First-principles data

Crystal	Space group	Case	Theory	Result
LiPd2Sb	Fm-3m	on the lattice of YPd2Sb	PBEsol+DMFT	electronic heat capacity coefficient 4.268 mJ/(mol K²)
monoclinic RuGa$_{2}$OS$_{2}$	Pc, #7	-	PET-MAD, harmonic, on a structure that the potential relaxed and DFT didn't	ω$_{upper}$/ω$_{lower}$ of the lowest phonon gap (MLIP, 1 if none) 1.14; zero-point vibrational energy (ZPVE) from a machine-learning interatomic potential 47.2 meV/atom; MLIP vibrational entropy S$_{vib}$ at 298 K 159.6 J/(mol K)
rhombohedral IrYSr$_{3}$O$_{6}$	R$\bar{3}$c, #167	-	r2SCAN meta-GGA	constant-volume heat capacity at 50 K 42 J/(mol K); constant-volume heat capacity at 100 K 110 J/(mol K); constant-volume heat capacity at 200 K 191 J/(mol K); constant-volume heat capacity at 298 K 229 J/(mol K); constant-volume heat capacity at 600 K 261 J/(mol K); constant-volume heat capacity at 1000 K 270 J/(mol K)
MnPS4	C2/m	-	r2SCAN+rVV10	constant-volume heat capacity at 50 K 13.8 J/(mol K); constant-volume heat capacity at 100 K 54.0 J/(mol K); constant-volume heat capacity at 200 K 109.2 J/(mol K); constant-volume heat capacity at 298 K 129.0 J/(mol K); constant-volume heat capacity at 600 K 144.0 J/(mol K); constant-volume heat capacity at 1000 K 147.6 J/(mol K)